Within r2SCAN with HSE06 band edges, interstitial N in 4H-AlN (P63mc) (remark: further charges may be stable) is found to have a number of unpaired electrons in the +3 charge state of 0.00, a number of unpaired electrons in the +2 charge state of 1, a number of unpaired electrons in the +1 charge state of 2, a number of unpaired electrons in the 0 charge state of 1 and a number of unpaired electrons in the -1 charge state of 0.00.
The point defect N_O in Ba3SiO5 (I4/mcm) (16l site at (0.13, 0.63, 0.34)) was studied in r2SCAN with HSE06 band edges, where its number of unpaired electrons in the 0 charge state equals 1 and its number of unpaired electrons in the -1 charge state equals 0.00.
Within r2SCAN+rVV10 with HSE06 band edges, interstitial As in As2Se3 (P-1) is found to have a number of unpaired electrons in the +1 charge state of 0.00, a number of unpaired electrons in the 0 charge state of 1 and a number of unpaired electrons in the -1 charge state of 0.00.
Within r2SCAN+rVV10 with HSE06 band edges, Te vacancy in TlLuTe2 (R-3m) (remark: further charges may be stable) is found to have a number of unpaired electrons in the +2 charge state of 0.00, a number of unpaired electrons in the +1 charge state of 1 and a number of unpaired electrons in the 0 charge state of 0.00.
Within r2SCAN with HSE06 band edges, the point defect N_O in sillimanite (Al2SiO5) (Wyckoff position 8d at (0.22, 0.01, 0.87)) (remark: further charges may be stable) is found to have a number of unpaired electrons in the 0 charge state of 1 and a number of unpaired electrons in the -1 charge state of 0.00.
The point defect V_Ti in Ba4PtTi2O10 (Cmce) was studied in r2SCAN with HSE06 band edges, where its number of unpaired electrons in the +2 charge state equals 0.00, its number of unpaired electrons in the +1 charge state equals 1, its number of unpaired electrons in the 0 charge state equals 2, its number of unpaired electrons in the -1 charge state equals 1, its number of unpaired electrons in the -2 charge state equals 2 and its number of unpaired electrons in the -3 charge state equals 1.
Within r2SCAN with HSE06 band edges, the point defect V_Cd in Cd5OS4 (I-4m2) (Wyck. 4e, frac. coords [0, 0, 0.22]) (remark: further charges may be stable) is found to have a number of unpaired electrons in the +4 charge state of 0.00, a number of unpaired electrons in the +3 charge state of 1, a number of unpaired electrons in the +2 charge state of 0.00 and a number of unpaired electrons in the -2 charge state of 0.00.
Within r2SCAN with HSE06 band edges, the point defect H_i in Sr2TiO(PO4)2 (Cc) (remark: further charges may be stable) is found to have a number of unpaired electrons in the +1 charge state of 0.00 and a number of unpaired electrons in the 0 charge state of 1.
The point defect Sb_Se in AgScP2Se6 (P-31c) was studied in r2SCAN+rVV10 with HSE06 band edges (remark: further charges may be stable), where its number of unpaired electrons in the +3 charge state equals 0.00, its number of unpaired electrons in the +1 charge state equals 0.00, its number of unpaired electrons in the 0 charge state equals 1 and its number of unpaired electrons in the -1 charge state equals 0.00.
Within r2SCAN with HSE06 band edges, the point defect V_B in Sr3SbBO3 (P6_3/mmc) is found to have a number of unpaired electrons in the 0 charge state of 3, a number of unpaired electrons in the -1 charge state of 2, a number of unpaired electrons in the -2 charge state of 1 and a number of unpaired electrons in the -3 charge state of 0.00.
Within r2SCAN with HSE06 band edges, Ce on Lu's site in Lu2O3 (Ia-3) (site 8a at 0 0 0) is found to have a number of unpaired electrons in the +1 charge state of 0.00, a number of unpaired electrons in the 0 charge state of 1 and a number of unpaired electrons in the -1 charge state of 2.
Within r2SCAN+rVV10 with HSE06 band edges, the point defect H_i in V2O5 (C2/m) is found to have a number of unpaired electrons in the +1 charge state of 0.00 and a number of unpaired electrons in the 0 charge state of 1.
Within r2SCAN+rVV10 with HSE06 band edges, Ba on K's site in CsKZrS3 (C2/c) (remark: further charges may be stable) is found to have a number of unpaired electrons in the +1 charge state of 0.00 and a number of unpaired electrons in the 0 charge state of 1.
The point defect O_i in CaZn3O4 (Cm) was studied in r2SCAN with HSE06 band edges (remark: further charges may be stable), where its number of unpaired electrons in the +1 charge state equals 1, its number of unpaired electrons in the 0 charge state equals 0.00 and its number of unpaired electrons in the -2 charge state equals 0.00.
The point defect Ga_S in AuGaS2 (Cc) (site at 0.17 0.38 0.18, multiplicity 4, Wyckoff letter a) was studied in r2SCAN with HSE06 band edges (remark: further charges may be stable), where its number of unpaired electrons in the +1 charge state equals 0.00, its number of unpaired electrons in the 0 charge state equals 1, its number of unpaired electrons in the -1 charge state equals 0.00, its number of unpaired electrons in the -2 charge state equals 1 and its number of unpaired electrons in the -3 charge state equals 0.00.
Within r2SCAN with HSE06 band edges, the point defect Li_Cd in K2CdO2 (Pbcn) is found to have a number of unpaired electrons in the +1 charge state of 2, a number of unpaired electrons in the 0 charge state of 1 and a number of unpaired electrons in the -1 charge state of 0.00.
Within r2SCAN with HSE06 band edges, the point defect V_Sr in SrZr4(AsO4)6 (R-3) is found to have a number of unpaired electrons in the +2 charge state of 0.00, a number of unpaired electrons in the +1 charge state of 1, a number of unpaired electrons in the 0 charge state of 0.00, a number of unpaired electrons in the -1 charge state of 1 and a number of unpaired electrons in the -2 charge state of 0.00.
The point defect V_Au in Au3SbS3 (R3c) was studied in r2SCAN with HSE06 band edges, where its number of unpaired electrons in the 0 charge state equals 1 and its number of unpaired electrons in the -1 charge state equals 0.00.
The point defect C_O in Si5O(PO4)6 (R-3) (18f site at (0.08, 0.87, 0.14)) was studied in r2SCAN with HSE06 band edges, where its number of unpaired electrons in the +2 charge state equals 0.00, its number of unpaired electrons in the 0 charge state equals 2, its number of unpaired electrons in the -1 charge state equals 1 and its number of unpaired electrons in the -2 charge state equals 0.00.
Within r2SCAN with HSE06 band edges, the point defect C_O in α-Bi2O3 (Wyck. 4e, frac. coords [0.28, 0.2, 0.21]) (remark: further charges may be stable) is found to have a number of unpaired electrons in the +4 charge state of 0.00, a number of unpaired electrons in the +3 charge state of 1, a number of unpaired electrons in the +2 charge state of 0.00 and a number of unpaired electrons in the -2 charge state of 0.00.
Within r2SCAN with HSE06 band edges, the point defect V_Sn in thoreaulite (SnTa2O6) (remark: further charges may be stable) is found to have a number of unpaired electrons in the -1 charge state of 1 and a number of unpaired electrons in the -2 charge state of 0.00.
Within r2SCAN with HSE06 band edges, the point defect O_Si in Ca3SiO (Imma) (remark: further charges may be stable) is found to have a number of unpaired electrons in the +1 charge state of 1 and a number of unpaired electrons in the 0 charge state of 0.00.
Within r2SCAN with HSE06 band edges, the point defect V_F in MgAu2F8 (P2_1/c) (Wyck. 4e, frac. coords [0.43, 0.7, 0.28]) is found to have a number of unpaired electrons in the +1 charge state of 0.00, a number of unpaired electrons in the 0 charge state of 1 and a number of unpaired electrons in the -1 charge state of 0.00.
Within r2SCAN+rVV10 with HSE06 band edges, the point defect N_Se in ScPSe3S (P-1) (crystallographic site 2i, (x, y, z) = (0.12, 0.54, 0.79)) is found to have a number of unpaired electrons in the +1 charge state of 0.00, a number of unpaired electrons in the 0 charge state of 1 and a number of unpaired electrons in the -1 charge state of 0.00.